Calculated properties

When LiN3 in R-3m is calculated with MACE-MPA-0 (machine-learned potential), the unit cell volume (hexagonal axes) is 146.0 Å³ and the number of formula units Z is 3.
When monoclinic PbZn₃Ga₂O₈ in C2/m is calculated with r2SCAN meta-GGA, the unit cell volume is 315.6 Å³ and the number of atoms in the cell is 28.
When orthorhombic PdSn₂ in Cmce is calculated with r2SCAN meta-GGA, the unit cell volume is 524.2 Å³ and the number of formula units Z is 8.
We ran r2SCAN meta-GGA on SrMo2O7 in P4/mbm and found that its volume of the conventional unit cell is 334.0 Å³ and its number of atoms in the cell is 20.
When gamma′-Pt₃Al is calculated with r2SCAN meta-GGA, the cell volume is 58.84 Å³ and the number of formula units Z is 1.
When HfPd2Pt in Cmcm is calculated with r2SCAN meta-GGA, the cell volume V is 254.4 Å³, the number of atoms in the cell is 16 and the volume per atom is 15.90 Å³.
When Cd3ZnS4 in P-43m is calculated with PBEsol+D3(BJ), the unit-cell volume (8 atoms) is 180.2 Å³ and the volume per atom is 22.52 Å³.
We ran r²SCAN+rVV10 on trigonal ScIn₃Se₆ in P3m1 and found that its unit cell volume is 270.3 Å³, its number of formula units Z is 1 and its volume per atom is 27.03 Å³.
When monoclinic In₃Ga₂P₂As₃ in Cm is calculated with SevenNet-0 (machine-learned potential), the unit cell volume is 515.0 Å³ and the number of atoms in the cell is 20.
We ran r²SCAN+rVV10 on tetragonal Sn₃Te in P4/mmm and found that its conventional cell volume is 117.9 Å³, its number of formula units Z is 1 and its volume per atom is 29.47 Å³.
We ran DFT (PBEsol) on rhombohedral Pt₆Al₅In₃Si in R3 and found that its volume of the unit cell (hexagonal axes, 45 atoms) is 767.1 Å³.
When monoclinic Ac₃SnSe₂ in C2/c is calculated with r²SCAN+rVV10, the unit cell volume (24 atoms) is 823.0 Å³.